Simulation summary

[HSE06] Ag2S in Cmcm, (102) surface, ending in Ag2S over Ag2S, from the bulk band edges: surface EA = 4.0 eV; vs experiment: Ag2S (P21/c): surface electron affinity 3.66 eV
[r²SCAN+rVV10] AgLaBaS3 in Cmcm, (011)-oriented surface, terminated by Ag over S, from the bulk band edges: surface EA = 3.6 eV